Calculated properties

GeHgLi2S2Se2 (Fmm2, no. 42) (+2% biaxial strain in the (001) plane) was studied in GGA-PBEsol, where its theoretical band gap equals 1.00 eV.